Simulation summary

DFT (r2SCAN) gives NiRu3Ga4 (Pmmm) an unscreened intraband plasma energy of 5.07 eV, a minimum unscreened ħω_p over polarizations of 4.62 eV, a position of the lowest plasmon resonance of 19.81 eV, a solar absorptance of an opaque sample of 45 %, a T_lum (film thickness 10 nm) of 29 % and a hyperbolic bandwidth of 0.00 eV. DFT (r2SCAN) gives NiP (Pbca) an unscreened intraband plasma energy of 2.59 eV, a minimum unscreened ħω_p over polarizations of 2.34 eV, a position of the lowest plasmon resonance of 21.53 eV, a solar absorptance of an opaque sample of 44 %, a T_lum (film thickness 10 nm) of 23 % and a hyperbolic bandwidth of 0.00 eV. DFT (r2SCAN) predicts that LiCa2Pt4Ge3 (P-4m2) has an unscreened intraband plasma energy of 4.15 eV, a minimum unscreened ħω_p over polarizations of 3.54 eV, a position of the lowest plasmon resonance of 14.91 eV, a −ε1/ε2 at 633 nm of 0.58, a solar absorptance of an opaque sample of 41 % and a T_lum (film thickness 10 nm) of 41 %. DFT (r2SCAN) gives Ag2Au3Ga2 (C2/m) an unscreened intraband plasma energy of 6.52 eV, a minimum unscreened ħω_p over polarizations of 6.01 eV, a position of the lowest plasmon resonance of 11.12 eV, a −ε1/ε2 at 633 nm of 1.0, a solar absorptance of an opaque sample of 25 % and a T_lum (film thickness 10 nm) of 23 %. DFT (r2SCAN) predicts that Ca2Zn2In (Cmmm) has an unscreened intraband plasma energy of 5.48 eV, a minimum unscreened ħω_p over polarizations of 3.30 eV, a position of the lowest plasmon resonance of 11.58 eV, a −ε1/ε2 at 633 nm of 1.1, a solar absorptance of an opaque sample of 30 % and a T_lum (film thickness 10 nm) of 45 %. DFT (r2SCAN) predicts that La2Pt4CuSi3 (P-4m2) has an unscreened intraband plasma energy of 4.23 eV, a minimum unscreened ħω_p over polarizations of 2.45 eV, a position of the lowest plasmon resonance of 14.66 eV, a solar absorptance of an opaque sample of 44 %, a T_lum (film thickness 10 nm) of 32 % and a hyperbolic bandwidth of 0.00 eV. DFT (r2SCAN) gives Ca2MgZn2 (C2/c) an unscreened intraband plasma energy of 4.07 eV, a minimum unscreened ħω_p over polarizations of 3.35 eV, a position of the lowest plasmon resonance of 10.60 eV, a −ε1/ε2 at 633 nm of 2.1, a solar absorptance of an opaque sample of 21 % and a T_lum (film thickness 10 nm) of 46 %. DFT (r2SCAN) predicts that Zr6CoSn2 (P-62m) has an unscreened intraband plasma energy of 3.78 eV, a minimum unscreened ħω_p over polarizations of 2.08 eV, a position of the lowest plasmon resonance of 16.39 eV, a solar absorptance of an opaque sample of 45 %, a T_lum (film thickness 10 nm) of 28 % and a hyperbolic bandwidth of 0.00 eV. DFT (r2SCAN) gives Nb6CrRu (I4/mmm) an unscreened intraband plasma energy of 6.29 eV, a minimum unscreened ħω_p over polarizations of 4.98 eV, a position of the lowest plasmon resonance of 11.32 eV, a −ε1/ε2 at 633 nm of 0.19, a solar absorptance of an opaque sample of 33 % and a T_lum (film thickness 10 nm) of 16 %. DFT (r2SCAN) predicts that Hf3TiRh2 (P4mm) has an unscreened intraband plasma energy of 4.01 eV, a minimum unscreened ħω_p over polarizations of 3.42 eV, a position of the lowest plasmon resonance of 15.23 eV, a solar absorptance of an opaque sample of 42 %, a T_lum (film thickness 10 nm) of 18 % and a hyperbolic bandwidth of 0.00 eV. DFT (r2SCAN) gives V6AlSb (Pm-3) an unscreened intraband plasma energy of 2.86 eV, a position of the lowest plasmon resonance of 19.83 eV, a −ε1/ε2 at 633 nm of 0.03, a solar absorptance of an opaque sample of 38 %, a T_lum (film thickness 10 nm) of 16 % and a mean imaginary part of the interband dielectric function from 800 to 2500 nm of 48. DFT (r2SCAN) predicts that Y3Au5 (P-62m) has an unscreened intraband plasma energy of 3.68 eV, a minimum unscreened ħω_p over polarizations of 3.33 eV, a position of the lowest plasmon resonance of 10.73 eV, a −ε1/ε2 at 633 nm of 0.31, a solar absorptance of an opaque sample of 38 % and a T_lum (film thickness 10 nm) of 37 %. DFT (r2SCAN) predicts that Sr2Rh5Ge4 (Fmmm) has an unscreened intraband plasma energy of 3.78 eV, a minimum unscreened ħω_p over polarizations of 2.35 eV, a position of the lowest plasmon resonance of 12.82 eV, a −ε1/ε2 at 633 nm of 0.04, a solar absorptance of an opaque sample of 45 % and a T_lum (film thickness 10 nm) of 36 %. DFT (r2SCAN) predicts that Ca2GaSi2 (C2/m) has an unscreened intraband plasma energy of 2.80 eV, a minimum unscreened ħω_p over polarizations of 1.73 eV, a position of the lowest plasmon resonance of 13.85 eV, a solar absorptance of an opaque sample of 55 %, a T_lum (film thickness 10 nm) of 32 % and a hyperbolic bandwidth of 0.15 eV. DFT (r2SCAN) predicts that LaPt2B2C (I4/mmm) has an unscreened intraband plasma energy of 4.87 eV, a minimum unscreened ħω_p over polarizations of 4.67 eV, a position of the lowest plasmon resonance of 10.32 eV, a solar absorptance of an opaque sample of 50 %, a T_lum (film thickness 10 nm) of 33 % and a hyperbolic bandwidth of 0.00 eV. DFT (r2SCAN) gives SrCa2Au4 (Immm) an unscreened intraband plasma energy of 4.11 eV, a minimum unscreened ħω_p over polarizations of 3.73 eV, a position of the lowest plasmon resonance of 7.66 eV, a −ε1/ε2 at 633 nm of 0.35, a solar absorptance of an opaque sample of 44 % and a T_lum (film thickness 10 nm) of 36 %.